{"compound": "Sn3Se2Te", "space_group": "P21/m", "method": "optB86b-vdW", "remark": "doubtful: it includes the strain energy of another functional's geometry", "ΔHf [eV/atom]": -0.42}
{"compound": "Rb3CuBr5", "space_group": "I422", "method": "r²SCAN+U+rVV10", "ΔHf [eV/atom]": -1.47}
{"compound": "tetragonal Ba2Sc2Sb2As", "space_group": "I4/mmm, No. 139", "method": "r²SCAN+rVV10", "ΔHf [eV/atom]": -1.23}
{"compound": "Be2PtBr8", "space_group": "C2/m", "method": "r²SCAN+rVV10", "ΔHf [eV/atom]": -0.74}
{"compound": "MgS0.756Se0.244", "space_group": "F-43m, No. 216", "system": "statistically disordered mixed crystal", "method": "r²SCAN+rVV10", "ΔHf [eV/atom]": -1.59}
{"compound": "rhombohedral Ti3N4 (trititanium tetranitride)", "space_group": "R-3m, No. 166", "method": "r2SCAN", "remark": "doubtful", "ΔHf [eV/atom]": -1.49}
{"compound": "monoclinic W3GaAl3Ge2", "space_group": "C2, No. 5", "method": "r2SCAN", "ΔHf [eV/atom]": -0.07}
{"compound": "monoclinic MgCdSSe", "space_group": "Pm, No. 6", "method": "mBEEF", "remark": "doubtful: it includes the strain energy of another functional's geometry", "ΔHf [eV/atom]": -1.12}
{"compound": "rhombohedral MnGeSe3", "space_group": "R-3, No. 148", "method": "r²SCAN+rVV10", "ΔHf [eV/atom]": -0.50}
{"compound": "trigonal Cs2SrMnBr6", "space_group": "P-3m1, No. 164", "method": "r²SCAN+U+rVV10", "ΔHf [eV/atom]": -1.93}
{"compound": "triclinic NaMn(SO4)2", "space_group": "P-1, No. 2", "method": "r²SCAN+U", "ΔHf [eV/atom]": -1.80}
{"compound": "orthorhombic YCoC", "space_group": "Cmcm, No. 63", "system": "without spin polarization", "method": "r2SCAN", "ΔHf [eV/atom]": -0.19}
{"compound": "LaAl", "space_group": "Cmcm", "method": "PBEsol", "ΔHf [eV/atom]": -0.40}
{"compound": "rhombohedral Sc2GeS", "space_group": "R-3m, No. 166", "method": "PET-MAD-S 1.6 (machine-learned potential)", "ΔHf [eV/atom]": -1.52}
{"compound": "tetragonal Th3Pd12Hg", "space_group": "P4/mmm, No. 123", "method": "r2SCAN", "ΔHf [eV/atom]": -0.80}
{"compound": "SrFe12O19", "space_group": "P63/mmc", "method": "LDA", "ΔHf [eV/atom]": -1.65}
{"compound": "trigonal Mg2VBr6", "space_group": "P-31m, No. 162", "method": "r²SCAN+U+rVV10", "ΔHf [eV/atom]": -1.54}
{"compound": "cubic AgI (silver monoiodide)", "space_group": "F-43m, No. 216", "method": "r²SCAN+rVV10", "ΔHf [eV/atom]": -0.24, "observed": "formation enthalpy = -14.91 kcal/mol (zinc blende (γ))"}
{"compound": "rhombohedral KCd2Hg2As3", "space_group": "R-3m, No. 166", "method": "PBEsol", "ΔHf [eV/atom]": -0.13}
{"compound": "hexagonal InAlO3", "space_group": "P63/mmc, No. 194", "method": "r2SCAN", "ΔHf [eV/atom]": -2.55}
{"compound": "trigonal InSiS3", "space_group": "P-31m, No. 162", "method": "PET-OMAD-S+D3(BJ) (machine-learned potential)", "ΔHf [eV/atom]": -0.73}
{"compound": "trirutile cobalt(II) antimonate", "method": "r²SCAN+U", "ΔHf [eV/atom]": -1.64}
{"compound": "orthorhombic Er2B2O5Cl2", "space_group": "Pbam, No. 55", "method": "r2SCAN", "ΔHf [eV/atom]": -3.10}
{"compound": "InP (indium monophosphide)", "method": "PBE", "ΔHf [eV/atom]": -0.24, "observed": "formation enthalpy = -88.7 kJ/mol (298 K)"}